[r²SCAN] Y4CNS2 (space group P2/m): conventional cell volume (8 atoms) = 146.5 Å³